Simulation summary

* trigonal IKO6Ti (P312): an optimally tuned hybrid (PBE-based) tuned short-range Hartree–Fock exchange fraction 24.8 %, quadratic spread of the Wannier function used to tune the functional 1.50 Å²